Task: estimate the DFT-PBE result for PdCoNi (P3m1).
Answer: unit cell volume 37.79 Å³, number of atoms in the cell 3 and volume per atom 12.60 Å³

Task: estimate the BEEF-vdW result for MoW₃Si₂ (Fmm2).
Answer: unit-cell volume 351.8 Å³ and number of atoms in the cell 24